Task: estimate the rev-vdW-DF2 result for rock-salt CdS.
Answer: cell volume V (8 atoms) 163.1 Å³